Calculated properties

rVV10 predicts that ZrVS3Se in Pm (+0.75% uniaxial strain along [010]) has a density of states within about 0.2 eV of the Fermi level of 0.520 states/eV per atom, a spin polarisation near the Fermi level of 88.83 %, a largest spin moment on one atom of 1.075 μB, an energy relative to the unstrained cell of 0.401 meV/atom and a uniaxial stress, positive in tension of 0.701 GPa.
OFR2 predicts that TaNbMo in Imma has a density of states within about 0.2 eV of the Fermi level of 0.459 states/eV per atom.
N12 predicts that a (100)-oriented surface of LaZrTe3 in C2/m (12.6 Å film) has a density of states within about 0.2 eV of the Fermi level of 0.702 states/eV per atom.
DFT (PBEsol) gives Fe3B2 in P4/mbm a density of states within about 0.2 eV of the Fermi level of 0.830 states/eV per atom, a spin polarisation near the Fermi level of -25.52 %, a shear modulus (Hill average) of 138.5 GPa, a Young's modulus (Hill average) of 352.6 GPa, an elastic constant C11 of 427.4 GPa and an elastic constant C12 of 165.7 GPa.
MS-PBEl predicts that Pd3Pt3NiSn in Amm2 has a density of states within about 0.2 eV of the Fermi level of 1.233 states/eV per atom.
MS-PBEl gives Co2AuSn4 in R-3m (at 2.5 GPa) a density of states within about 0.2 eV of the Fermi level of 0.468 states/eV per atom.
WC gives Rh3In in Pm-3m a density of states within about 0.2 eV of the Fermi level of 1.174 states/eV per atom and a mean Fermi velocity of 2.875 10⁵ m/s.
r2SCAN meta-GGA gives Ti3GaC in Pm-3m (+3% biaxial strain in the (001) plane, other dimensions held) a density of states within about 0.2 eV of the Fermi level of 0.655 states/eV per atom, an energy relative to the unstrained cell of 30.92 meV/atom and a mean in-plane stress, positive in tension of 10.71 GPa.
HSE06 hybrid DFT gives Ni2Al3 in P6_3/mmc (on the lattice of Ni2Si3) a density of states within about 0.2 eV of the Fermi level of 0.349 states/eV per atom.
SG4 predicts that Zn3InAl in P6_3mc (remark: doubtful: the k-mesh, or the interpolation on it, may be too coarse) has a density of states within about 0.2 eV of the Fermi level of 0.353 states/eV per atom.
HSE06 hybrid DFT predicts that HfZrRuZn in I4/mmm (on the lattice of HfNbRuZn) has a density of states within about 0.2 eV of the Fermi level of 0.211 states/eV per atom.
r2SCAN meta-GGA predicts that the (100) surface of Sc2CoSi2 in P4/mbm (12.2 Å film) has a density of states within about 0.2 eV of the Fermi level of 0.665 states/eV per atom.
HSE03 gives A15 V3Co (+3% uniaxial strain along [110]) (remark: doubtful: the average over energy may be far from the value at the Fermi level itself, and can even change the other way) a density of states within about 0.2 eV of the Fermi level of 0.421 states/eV per atom.
LDA (VWN) predicts that CrMn2Pd in Fm-3m (remark: doubtful) has a density of states within about 0.2 eV of the Fermi level of 0.983 states/eV per atom, a mean Fermi velocity of 3.398 10⁵ m/s, a spin polarisation near the Fermi level of -16.31 % and a largest spin moment on one atom of 3.555 μB.
MS-PBEl predicts that RbF2 in I4/mmm (+2% uniaxial strain along [100]) has a density of states within about 0.2 eV of the Fermi level of 1.681 states/eV per atom and a mean Fermi velocity of 0.650 10⁵ m/s.
PBEsol+SOC predicts that MnSnGe in I4mm has a density of states within about 0.2 eV of the Fermi level of 0.552 states/eV per atom, a largest spin moment on one atom of 2.905 μB and a largest orbital moment on one atom, in size of 0.041 μB.
DFT (PBEsol) gives ZrMoN in P4/nmm (+1% uniaxial strain along [110], other dimensions held) a density of states within about 0.2 eV of the Fermi level of 0.429 states/eV per atom, a Drude plasma energy (mean over directions) of 5.160 eV, a resistivity times mean free path, ρλ (mean over directions) of 11.62 10⁻¹⁶ Ω m², an energy relative to the unstrained cell of 2.092 meV/atom and a uniaxial stress, positive in tension of 4.935 GPa.
DFT (PBEsol) predicts that Mo2TaVC4 in R-3m (on the lattice of Ti2TaVC4) has a density of states within about 0.2 eV of the Fermi level of 0.511 states/eV per atom.
DFT-LDA predicts that Ta9Ir in C2/m (+1% uniaxial strain along [010]) has a density of states within about 0.2 eV of the Fermi level of 0.923 states/eV per atom.
r2SCAN-L predicts that BaAgF6 in R-3m has a density of states within about 0.2 eV of the Fermi level of 0.696 states/eV per atom.
SCAN predicts that CuInSn in P4mm (at 2 GPa) has a density of states within about 0.2 eV of the Fermi level of 0.370 states/eV per atom.
r2SCAN+SOC predicts that a (100)-oriented surface of Au4Cu3 in I4/mmm (4.4 Å film) (remark: doubtful) has a density of states within about 0.2 eV of the Fermi level of 0.360 states/eV per atom.
DFT (PBEsol) predicts that PtNi2Si2 in P4/mbm has a density of states within about 0.2 eV of the Fermi level of 0.168 states/eV per atom, a shear modulus (Hill average) of 62.94 GPa, a Young's modulus (Hill average) of 172.1 GPa, an elastic constant C11 of 341.6 GPa, an elastic constant C12 of 170.9 GPa and an elastic constant C13 of 176.9 GPa.
PBEsol+SOC predicts that MoIrGe in F-43m (on the lattice of TiIrGe) has a density of states within about 0.2 eV of the Fermi level of 0.798 states/eV per atom and a mean Fermi velocity of 3.410 10⁵ m/s.
r2SCAN+rVV10 predicts that Sc2TaCo in Imm2 (+2% biaxial strain in the (010) plane, other dimensions held) has a density of states within about 0.2 eV of the Fermi level of 0.714 states/eV per atom, a mean Fermi velocity of 3.067 10⁵ m/s, an energy relative to the unstrained cell of 11.38 meV/atom and a mean in-plane stress, positive in tension of 4.952 GPa.
r2SCAN-L predicts that CaZnSi2 in R-3m (remark: doubtful) has a density of states within about 0.2 eV of the Fermi level of 0.396 states/eV per atom.
DFT (PBEsol) gives W3Ir in Pm-3n a density of states within about 0.2 eV of the Fermi level of 0.944 states/eV per atom, a shear modulus (Hill average) of 143.1 GPa, a Young's modulus (Hill average) of 376.0 GPa, an elastic constant C11 of 643.6 GPa, an elastic constant C12 of 183.9 GPa and an elastic constant C44 of 103.1 GPa.
SG4 predicts that VWSi2C4 in P3m1 has a density of states within about 0.2 eV of the Fermi level of 0.310 states/eV per atom.
TM predicts that In6Al2O in Fm-3m has a density of states within about 0.2 eV of the Fermi level of 0.449 states/eV per atom.
TM predicts that a (11-20)-oriented surface of Pt2Pd7 in P-31m (9.5 Å film) has a density of states within about 0.2 eV of the Fermi level of 1.963 states/eV per atom.
r2SCAN+rVV10 predicts that Ta2GaC MAX phase in P63/mmc (-1.2% biaxial strain in the (0001) plane) has a density of states within about 0.2 eV of the Fermi level of 0.337 states/eV per atom, an energy relative to the unstrained cell of 4.115 meV/atom and a mean in-plane stress, positive in tension of -4.064 GPa.
DFT (PBEsol) gives CoPd5 in P-6m2 (+1.6% biaxial strain in the (0001) plane) a density of states within about 0.2 eV of the Fermi level of 1.405 states/eV per atom, a spin polarisation near the Fermi level of -49.26 %, a largest spin moment on one atom of 2.059 μB, an energy relative to the unstrained cell of 7.028 meV/atom and a mean in-plane stress, positive in tension of 4.934 GPa.